We ran SevenNet-0 (machine-learned potential) on SnRh2Cr (I4/mmm, No. 139) and found that its unit cell volume (Z = 2) is 123.6 Å³.

We ran r2SCAN+rVV10 on RhYTe (F-43m, No. 216) and found that its unit cell volume (12 atoms) is 271.6 Å³.

When NiAs-type PbPt is calculated with RPBE, the unit cell volume (Z = 2) is 94.33 Å³ and the volume per atom is 23.58 Å³.

When HfZrPbSrO6 (I-4, No. 82) is calculated with SevenNet-0 (machine-learned potential), the unit cell volume (Z = 2) is 285.3 Å³.